At the r2SCAN+rVV10 level, orthorhombic ordered CdTe0.75S0.25 in Pmm2 shows a cell volume (8 atoms) of 255.4 Å³ and a volume per atom of 31.93 Å³.
According to r2SCAN+U, triclinic sodium beryllium manganese fluoride NaBeMnF5 in P-1 has a cell volume of 195.8 Å³, a number of atoms in the cell of 16 and a volume per atom of 12.24 Å³.
According to SCAN, LiAgTaNbO6 in R3 has a cell volume (hexagonal axes, Z = 3) of 348.5 Å³ and a volume per atom of 11.62 Å³.
According to GFN1-xTB (tight binding), SiGe in Pmma has a cell volume (4 atoms) of 92.42 Å³ and a volume per atom of 23.10 Å³.
At the PBEsol level, WRuSi in F-43m shows a cell volume (Z = 4) of 192.5 Å³.
According to MACE-MPA-0 (machine-learned potential), orthorhombic Co4Ge3HfSiZr in Amm2 has a cell volume (20 atoms) of 286.7 Å³.
At the vdW-DF3-opt1 level, rhombohedral SrPtCuZn intermetallic in R3m shows a cell volume (hexagonal axes) of 248.9 Å³ and a number of formula units Z of 3.
At the r2SCAN level, orthorhombic cadmium platinum oxide Cd2PtO4 in Pbam shows a cell volume of 171.5 Å³, a number of atoms in the cell of 14 and a volume per atom of 12.25 Å³.
At the LDA level, monoclinic indium gallium aluminum sulfide In2GaAlS6 in Cm shows a cell volume of 407.1 Å³ and a number of formula units Z of 2.
According to PBEsol, tetragonal tin zirconium oxide SnZrO3 in P4mm has a cell volume (Z = 1) of 71.13 Å³.
At the r2SCAN level, monoclinic potassium gadolinium oxide K6Gd4O9 in C2/m shows a cell volume of 659.7 Å³, a number of formula units Z of 2 and a volume per atom of 17.36 Å³.
At the PET-MAD-S 1.6 (machine-learned potential) level, rhombohedral Ge2N4Sn in R3m shows a cell volume (hexagonal axes) of 462.8 Å³, a number of atoms in the cell of 42 and a volume per atom of 11.02 Å³.
At the r2SCAN level, monoclinic Pt6Cd3Ag intermetallic in Pm shows a cell volume (10 atoms) of 163.9 Å³.
According to LDA, PdFePt2Ni4 in Pmmm has a cell volume of 95.92 Å³, a number of formula units Z of 1 and a volume per atom of 11.99 Å³.
According to PBEsol, tetragonal niobium zirconium oxide NbZr2O6 in I4/mmm has a cell volume of 190.4 Å³, a number of atoms in the cell of 18 and a volume per atom of 10.58 Å³.
According to PBEsol, LuMn4Cu3O12 in Im-3 (remark: doubtful) has a cell volume of 366.1 Å³ and a number of formula units Z of 2.